Simulation summary

HgCd3STe3 [R3m]; r²SCAN; volume 33 Å³ per atom
La2Ni4AgSb3 [P-4m2]; r²SCAN; volume 20 Å³ per atom